Calculated properties

## CaMn6As4 (space group P-6m2)
r2SCAN results
field gradient Vzz (Ca): -1.72 ×10²¹ V/m²
field gradient's asymmetry (Ca): 0.00
quadrupole coupling size (Ca): 1.70 MHz
highest NQR line (Ca): 0.365 MHz

## calcium scandium oxide (CaSc2O4) (space group Fd-3m), Li dopant on a Ca site, in the growth that favours it most
r2SCAN with HSE06 band edges results
formation energy with Fermi level in mid gap: 0.28 eV

## Pd3AuZn (space group C2/c)
PBEsol results
volume: 14.8 Å³ per atom

## ZnNiMoO(PO4)2 (space group Pnma)
r2SCAN+U results
quadrupole coupling size (Ni): 7.53 MHz
highest NQR line (Ni): 3.79 MHz
field gradient Vzz (Mo): -18.6 ×10²¹ V/m²
field gradient's asymmetry (Mo): 0.43
quadrupole coupling size (Mo): 9.90 MHz
highest NQR line (Mo): 2.87 MHz